Simulation summary

Calculations on TiNbSi4 (space group C2/m) (+1.5% biaxial strain in the (001) plane) with r2SCAN meta-GGA yield a distance from titanium to the furthest atom in its first coordination sphere of 2.898 angstrom and a strain component in the direction normal to (001) of -0.914 %.